Computed values

When AgMn₃O₈ (space group C2/m, #12) is calculated with r²SCAN+U, the elastic constant (C44) is 15.8 GPa, the elastic constant (C55) is 47.4 GPa, the elastic constant (C66) is 37.7 GPa, the elastic constant (C15) is 26.0 GPa, the elastic constant (C25) is 10.5 GPa and the elastic constant (C35) is 9.7 GPa.

When LaNi2GeN (space group Cmcm) is calculated with DFT (r2SCAN), the elastic constant (C11) is 229 GPa, the elastic constant (C12) is 102 GPa, the elastic constant (C13) is 133 GPa, the elastic constant (C22) is 246 GPa, the elastic constant (C23) is 67.0 GPa and the elastic constant (C33) is 259 GPa.

When Cr₆BC₃ (space group Amm2, #38) is calculated with DFT (r2SCAN), the elastic constant (C11) is 373 GPa, the elastic constant (C12) is 90.7 GPa, the elastic constant (C13) is 139 GPa, the elastic constant (C22) is 480 GPa, the elastic constant (C23) is 104 GPa and the elastic constant (C33) is 400 GPa.

When InSiSe3 (space group C2/m) is calculated with r²SCAN+rVV10, the elastic constant (C44) is 17.5 GPa, the elastic constant (C55) is 15.5 GPa, the elastic constant (C66) is 14.8 GPa, the elastic constant (C15) is 14.4 GPa, the elastic constant (C25) is 4.9 GPa and the elastic constant (C35) is -2.4 GPa.

We ran DFT (r2SCAN) on Cr₆AlGe (space group Pm3̄, #200) and found that its elastic constant (C11) is 231 GPa, its elastic constant (C12) is 16.2 GPa and its elastic constant (C44) is 96.7 GPa.

We ran DFT (r2SCAN) on Au₂MnAl (space group Fm3̄m, #225) and found that its elastic constant (C11) is 142 GPa, its elastic constant (C12) is 129 GPa and its elastic constant (C44) is 56.3 GPa.

We ran DFT (r2SCAN) on cubic double perovskite lead magnesium tungstate and found that its elastic constant (C11) is 237 GPa, its elastic constant (C12) is 102 GPa and its elastic constant (C44) is 74.9 GPa.

When Sr4Pd2In3 (space group C2/m) is calculated with DFT (r2SCAN), the elastic constant (C44) is 23.5 GPa, the elastic constant (C55) is 12.2 GPa, the elastic constant (C66) is 27.0 GPa, the elastic constant (C15) is -2.1 GPa, the elastic constant (C25) is -3.8 GPa and the elastic constant (C35) is 3.5 GPa.

When Zn2Ni11O13 (space group Immm) is calculated with r²SCAN+U, the elastic constant (C44) is 92.1 GPa, the elastic constant (C55) is 116 GPa and the elastic constant (C66) is 91.9 GPa.

We ran DFT (r2SCAN) on Cu2MnGaSe4 (space group I-4) and found that its elastic constant (C16) is 0.6 GPa.

When AgCuCdSiTe₄ (space group I4̄, #82) is calculated with r²SCAN+rVV10, the elastic constant (C11) is 69.5 GPa, the elastic constant (C12) is 44.9 GPa, the elastic constant (C13) is 44.4 GPa, the elastic constant (C33) is 64.0 GPa, the elastic constant (C44) is 25.7 GPa and the elastic constant (C66) is 25.4 GPa.

When VSbF₁₀ (space group P1̄, #2) is calculated with r²SCAN+rVV10, the elastic constant (C45) is -0.4 GPa, the elastic constant (C46) is -1.4 GPa and the elastic constant (C56) is -1.1 GPa.

We ran r²SCAN+rVV10 on Ta₂NbSe₂S₄ (space group Cm, #8) and found that its elastic constant (C44) is 9.8 GPa, its elastic constant (C55) is 10.8 GPa, its elastic constant (C66) is 60.7 GPa, its elastic constant (C15) is -2.7 GPa, its elastic constant (C25) is 2.3 GPa and its elastic constant (C35) is -0.1 GPa.

We ran DFT (r2SCAN) on TiRu3P2 (space group Pmc21) and found that its elastic constant (C44) is 119 GPa, its elastic constant (C55) is 44.2 GPa and its elastic constant (C66) is 113 GPa.

When SnGeO₄ (space group Cmmm, #65) is calculated with DFT (r2SCAN), the elastic constant (C44) is 84.4 GPa, the elastic constant (C55) is 163 GPa and the elastic constant (C66) is 54.3 GPa.

We ran DFT (r2SCAN) on Ca₄Co₂NiC₅ (space group C2/m, #12) and found that its elastic constant (C44) is 36.9 GPa, its elastic constant (C55) is 76.9 GPa, its elastic constant (C66) is 19.1 GPa, its elastic constant (C15) is -20.6 GPa, its elastic constant (C25) is 7.5 GPa and its elastic constant (C35) is -22.0 GPa.

When KBaMnO4 (space group Pnma) is calculated with r²SCAN+U, the elastic constant (C44) is 12.2 GPa, the elastic constant (C55) is 31.1 GPa and the elastic constant (C66) is 27.7 GPa.

We ran r²SCAN+rVV10 on C12H10Br2N2Zn (space group P-1) and found that its elastic constant (C24) is 0.7 GPa, its elastic constant (C25) is -1.0 GPa, its elastic constant (C26) is 0.0 GPa, its elastic constant (C34) is 1.0 GPa, its elastic constant (C35) is -1.6 GPa and its elastic constant (C36) is -1.5 GPa.

When NaBaP₃O₉·3H₂O (space group P1̄, #2) is calculated with DFT (r2SCAN), the elastic constant (C44) is 13.1 GPa, the elastic constant (C55) is 14.7 GPa, the elastic constant (C66) is 12.2 GPa, the elastic constant (C14) is -1.8 GPa, the elastic constant (C15) is -6.7 GPa and the elastic constant (C16) is 5.9 GPa.

We ran DFT (r2SCAN) on Ba₃Ga₄O₉ (space group P1̄, #2) and found that its elastic constant (C24) is -8.4 GPa, its elastic constant (C25) is -11.7 GPa, its elastic constant (C26) is 2.1 GPa, its elastic constant (C34) is -6.1 GPa, its elastic constant (C35) is 0.1 GPa and its elastic constant (C36) is -2.6 GPa.

When TiV₄Mo₃ (space group P4/mmm, #123) is calculated with DFT (r2SCAN), the elastic constant (C11) is 245 GPa, the elastic constant (C12) is 177 GPa, the elastic constant (C13) is 135 GPa, the elastic constant (C33) is 314 GPa, the elastic constant (C44) is 22.4 GPa and the elastic constant (C66) is 97.9 GPa.

We ran r²SCAN+rVV10 on CaAgBiTe₃ (space group P2₁/m, #11) and found that its elastic constant (C44) is 12.9 GPa, its elastic constant (C55) is 15.9 GPa, its elastic constant (C66) is 30.7 GPa, its elastic constant (C15) is -2.3 GPa, its elastic constant (C25) is -1.0 GPa and its elastic constant (C35) is -3.0 GPa.

We ran DFT (r2SCAN) on Cu[B(OH)4]Cl (space group P4/n) and found that its elastic constant (C11) is 161 GPa, its elastic constant (C12) is 29.4 GPa, its elastic constant (C13) is 23.5 GPa, its elastic constant (C33) is 36.9 GPa, its elastic constant (C44) is 9.2 GPa and its elastic constant (C66) is 40.8 GPa.

When Sc2Hf3TiN6 (space group C2/m) is calculated with DFT (r2SCAN), the elastic constant (C11) is 508 GPa, the elastic constant (C12) is 116 GPa, the elastic constant (C13) is 116 GPa, the elastic constant (C22) is 498 GPa, the elastic constant (C23) is 148 GPa and the elastic constant (C33) is 488 GPa.